Crystal & Space group & Case & Theory & Result \\
\hline
Cu$_3$Ni & P6$_3$/mmc, #194 & on the lattice of Cu3Al & PBEsol+DMFT & coefficient of the T-linear term in the electronic heat capacity 7.488 mJ/(mol K²) \\
SnHfMoSe6 & P3m1 & - & PBEsol+DMFT & coefficient of the T-linear term in the electronic heat capacity 5.454 mJ/(mol K²) \\
Ba$_2$NiCuAs$_2$ & P$\bar{6}$m2, #187 & on the lattice of Ba2NiAuAs2 & PBEsol+DMFT & coefficient of the T-linear term in the electronic heat capacity 17.520 mJ/(mol K²) \\
Ca$_2$PdAu & Fm$\bar{3}$m, #225 & - & GGA-PBEsol & lowest q = 0 optical phonon frequency ν$_{opt}$ (minus sign if imaginary) 56.58 cm^-1; mean linear expansion coefficient α at 300 K 19.56 ppm/K; average Grüneisen parameter at 300 K 1.891; C$_p$(300 K) 101.08 J/(mol K); entropy (298.15 K) 180.08 J/(mol K) \\
K$_3$SiTe$_3$ & C2/m, #12 & - & r2SCAN+rVV10 & heat capacity at constant volume (50 K) 91.0 J/(mol K); heat capacity at constant volume (100 K) 134.4 J/(mol K); heat capacity at constant volume (200 K) 158.9 J/(mol K); heat capacity at constant volume (298 K) 166.6 J/(mol K); heat capacity at constant volume (600 K) 172.2 J/(mol K); heat capacity at constant volume (1000 K) 173.6 J/(mol K) \\
TiPt$_3$Zn$_2$ & P4/mmm, #123 & - & r²SCAN & ΔE$_{hull}$ 38 meV atom⁻¹; cohesive energy 4.89 eV atom⁻¹; density of states at the Fermi level 0.36 per eV per atom; band-structure Sommerfeld coefficient γ$_{band}$ 5.04 mJ/(mol K²); D$_{calc}$ 14.51 g cm⁻³; ΔE$_f$ with SOC -0.752 eV atom⁻¹ \\
low-temperature Li$_3$AsO$_4$ & - & - & r²SCAN & S$_{vib}$(50 K) 4.8 J/(mol K); S$_{vib}$(100 K) 21.6 J/(mol K); S$_{vib}$(200 K) 69.6 J/(mol K); S$_{vib}$(298 K) 117.6 J/(mol K); S$_{vib}$(600 K) 231.2 J/(mol K); S$_{vib}$(1000 K) 326.4 J/(mol K) \\
AlCrO3 & R-3 & - & a learned potential, harmonic, at constant volume, without any electrons' part, on a structure that the potential relaxed and DFT didn't & harmonic heat capacity at 298 K by a learned potential 82.5 J/(mol K) \\